We ran GGA-PBEsol on Cd₃S₂Te [R3m] and found that its lowest zone-centre optic mode frequency (negative when imaginary) is 27.73 cm-1, its directionally averaged lattice thermal conductivity κ_L at 300 K is 4.199 W/(m·K), its lattice thermal conductivity κ_⊥ (normal to c) at 300 K is 4.582 W/(m·K), its c-axis component of the lattice thermal conductivity tensor at 300 K is 3.433 W/(m·K) and its Tr(κ_L)/3 at 300 K with zero isotopic mass variance is 4.283 W/(m·K). When AlGaPAs [R3m] (-2% uniaxial strain parallel to [0001]) is calculated with GFN1-xTB (tight binding), the lowest zone-centre optic mode frequency (negative when imaginary) is 56.87 cm-1. When CdPd₂Pt [P4/mmm] is calculated with PET-OMAD-S (machine-learned potential), the lowest zone-centre optic mode frequency (negative when imaginary) is 121.2 cm-1. We ran HSE on Ga₂Fe₆N [Fm-3m] (remark: doubtful) and found that its lowest zone-centre optic mode frequency (negative when imaginary) is -442.1 cm-1. When α-Ti [P63/mmc] (-0.5% uniaxial strain along [11-20]) is calculated with AM05, the lowest zone-centre optic mode frequency (negative when imaginary) is 126.9 cm-1. When Ca3NbN3 [Cmcm] is calculated with GGA-PBEsol, the lowest zone-centre optic mode frequency (negative when imaginary) is 40.19 cm-1. We ran GGA-PBEsol on layered NbLiO₂ and found that its lowest zone-centre optic mode frequency (negative when imaginary) is 70.55 cm-1, its directionally averaged lattice thermal conductivity κ_L at 300 K is 22.74 W/(m·K), its lattice thermal conductivity κ_⊥ (normal to c) at 300 K is 31.52 W/(m·K), its c-axis component of the lattice thermal conductivity tensor at 300 K is 5.191 W/(m·K) and its Tr(κ_L)/3 at 300 K with zero isotopic mass variance is 23.12 W/(m·K). We ran GGA-PBEsol on WV₂Si₂ [P4/mbm] and found that its lowest zone-centre optic mode frequency (negative when imaginary) is 97.06 cm-1, its ρ_ph(300 K) in the ab plane is 50.37 micro-ohm cm, its c-axis electron-phonon resistivity at 300 K is 87.47 micro-ohm cm, its e-ph coupling constant is 0.712 and its electron mean free path (EMFP) at 300 K is 2.142 nm. We ran HISS+SOC on PoO₂ [Fm-3m] and found that its lowest zone-centre optic mode frequency (negative when imaginary) is -143.4 cm-1. We ran Stillinger-Weber (force field) on Hg₄Cd₂STe₅ [P3m1] (+0.5% uniaxial strain parallel to [1-100]) and found that its lowest zone-centre optic mode frequency (negative when imaginary) is 20.60 cm-1. When Ag₈Ni [I4/mmm] is calculated with GGA-PBEsol, the lowest zone-centre optic mode frequency (negative when imaginary) is 89.51 cm-1. We ran GGA-PBEsol on chalcopyrite InLiS₂ [I-42d] and found that its lowest zone-centre optic mode frequency (negative when imaginary) is 82.64 cm-1, its mean clamped-ion dielectric constant is 5.133, its directionally averaged long-wavelength refractive index is 2.266 and its birefringence (n_e − n_o) is 0.069. Measurements on InLiS2 (Pna21) find a refractive index of 2.2344 (single crystal, at 650 nm, greatest principal value, as-grown). We ran DFT-LDA on TiSe [P-6m2] and found that its lowest zone-centre optic mode frequency (negative when imaginary) is 278.0 cm-1. When LaAlIn2O6 [R-3] is calculated with GGA-PBEsol, the lowest zone-centre optic mode frequency (negative when imaginary) is 104.0 cm-1, the mean clamped-ion dielectric constant is 4.105 and the directionally averaged long-wavelength refractive index is 2.026. We ran GGA-PBEsol on AgCu3Pt2 [P3m1] and found that its lowest zone-centre optic mode frequency (negative when imaginary) is 39.11 cm-1, its ρ_ph(300 K) in the ab plane is 3.040 micro-ohm cm, its c-axis electron-phonon resistivity at 300 K is 3.990 micro-ohm cm, its e-ph coupling constant is 0.145 and its electron mean free path (EMFP) at 300 K is 28.68 nm. When Ta₂SrO₆ [P4/mmm] is calculated with GGA-PBEsol, the lowest zone-centre optic mode frequency (negative when imaginary) is 67.87 cm-1, the directionally averaged lattice thermal conductivity κ_L at 300 K is 7.597 W/(m·K), the lattice thermal conductivity κ_⊥ (normal to c) at 300 K is 8.770 W/(m·K), the c-axis component of the lattice thermal conductivity tensor at 300 K is 5.250 W/(m·K) and the Tr(κ_L)/3 at 300 K with zero isotopic mass variance is 7.603 W/(m·K). We ran GGA-PBEsol on TiS2 [C2/m] and found that its lowest zone-centre optic mode frequency (negative when imaginary) is 61.53 cm-1. We ran r²SCAN on In₃Nb₅ [Cmmm] and found that its lowest zone-centre optic mode frequency (negative when imaginary) is 107.3 cm-1. When Mn₃V₂Ti [P4/mmm] (in the TiNb₂Mn₃ lattice) is calculated with r²SCAN (remark: doubtful), the lowest zone-centre optic mode frequency (negative when imaginary) is 124.5 cm-1. We ran GGA-PBEsol on TiIrGa5 [P4/mmm] and found that its lowest zone-centre optic mode frequency (negative when imaginary) is 91.94 cm-1. When Pd₃Mg₂Sb [P-3m1] (under biaxial strain of +1.2% in the (0001) plane) is calculated with HSE, the lowest zone-centre optic mode frequency (negative when imaginary) is 67.23 cm-1. We ran EAM (force field) on AgW₂ [Fmmm] and found that its lowest zone-centre optic mode frequency (negative when imaginary) is 54.18 cm-1. When PtSnS₂Se₂ [P-3m1] (under biaxial strain of +2% in the (0001) plane) is calculated with r2SCAN+D3(BJ), the lowest zone-centre optic mode frequency (negative when imaginary) is 28.55 cm-1. We ran HSE on Ga₅Ba [P6/mmm] and found that its lowest zone-centre optic mode frequency (negative when imaginary) is 58.99 cm-1. We ran r²SCAN on PdNaCsSi₂ [P-6m2] and found that its lowest zone-centre optic mode frequency (negative when imaginary) is 36.77 cm-1. When In2Al2PAs3 [R3m] is calculated with r²SCAN, the lowest zone-centre optic mode frequency (negative when imaginary) is 45.03 cm-1. We ran r²SCAN on GaPdIr₂ [P4/mmm] (in the Ir₂NiGa lattice) and found that its lowest zone-centre optic mode frequency (negative when imaginary) is 45.85 cm-1. We ran DFT-LDA on Ni₃Ge [P6₃/mmc] (+2.4% uniaxial strain parallel to [1-100]) and found that its lowest zone-centre optic mode frequency (negative when imaginary) is 33.08 cm-1. When Ni₂Cu₂Ti [I4/mmm] is calculated with r²SCAN, the lowest zone-centre optic mode frequency (negative when imaginary) is 139.5 cm-1. When RuMoVTi [F-43m] is calculated with MACE-MPA-0 (machine-learned potential), the lowest zone-centre optic mode frequency (negative when imaginary) is 173.8 cm-1. When Ba2MgS3 [Immm] is calculated with SOGGA11, the lowest zone-centre optic mode frequency (negative when imaginary) is -143.3 cm-1. When Ca2TeCl2 [P-3m1] is calculated with GGA-PBEsol, the lowest zone-centre optic mode frequency (negative when imaginary) is 109.0 cm-1, the mean clamped-ion dielectric constant is 4.575, the directionally averaged lattice thermal conductivity κ_L at 300 K is 1.877 W/(m·K), the lattice thermal conductivity κ_⊥ (normal to c) at 300 K is 1.847 W/(m·K), the c-axis component of the lattice thermal conductivity tensor at 300 K is 1.938 W/(m·K) and the Tr(κ_L)/3 at 300 K with zero isotopic mass variance is 1.889 W/(m·K).